Simulation summary

## perovskite caesium calcium chloride, lattice parameters and atomic positions from r2SCAN+rVV10
G0W0 from HSE06 results
calculated VBM–CBM gap: 8.75 eV

## YScV2O8 in I-4, +1.5% biaxial strain in the (001) plane, other dimensions held
DFT-r2SCAN results
minimum optical phonon frequency ω$_{min}$ at the Γ point (imaginary modes negative): 146.8 cm^-1
mean electronic dielectric constant ε$_{∞}$: 5.021
directionally averaged long-wavelength refractive index: 2.241
Δn (n$_{e}$ − n$_{o}$): -0.129